| crystal | space group | theory | result |
|---|---|---|---|
| InCuMg₂S₄ | No. 121 | DFT-PBEsol | conventional cell volume 346.4 Å³; number of formula units Z 2 |
| Ag₁₁ScLi₂B₄ | No. 164 | DFT-PBEsol | conventional cell volume (Z = 1) 257.9 Å³; volume per atom 14.33 Å³ |
| Rh₄YLa₂Ge₃ | No. 115 | DFT-r2SCAN | conventional cell volume (10 atoms) 198.1 Å³ |
| PdCu₂Tl₂O₄ | No. 139 | r2SCAN+rVV10 | conventional cell volume (18 atoms) 304.0 Å³ |